Compound  Symmetry  Method  OER overpotential [V]  ΔG_O* − ΔG_OH* [eV]  Gibbs free energy of OH adsorption [eV]  Absolute deviation of ΔG_O − ΔG_OH from 1.6 eV [eV]
CaCdFeGaO$_{5}$  P2$_{1}$2$_{1}$2$_{1}$  r²SCAN  0.51  1.74  0.13  0.14